DFT results

β-oxygen [R-3m, rhombohedral] by MACE-MPA-0+D3(BJ) (machine-learned potential) => volume of the conventional unit cell (hexagonal axes, 6 atoms) 115.4 Å³, volume per atom 19.24 Å³